Within HSE12s, a slab cut parallel to the (0001) plane of TiGe2 (titanium digermanide) (~11 Å thick, outermost Ti replaced by Ta) is found to have a workfunction of 4.3 eV.

Within HSE06, the (11-20) surface of CaPtGa [P-6m2] (6.4 Å film) is found to have a workfunction of 3.5 eV.